| compound | symmetry | theory | result |
|---|---|---|---|
| C16H14O4 | P-1, #2 | r²SCAN with spin–orbit coupling | valence-band spin splitting Δv 0.00 meV; VB spin-splitting coefficient α 0.00 eV Å; conduction-electron spin splitting 0.00 meV; conduction-band spin-splitting coefficient α 0.00 eV Å |
| SrCaMnO4 | I4mm, #107 | r²SCAN+U | incompressibility 147 GPa |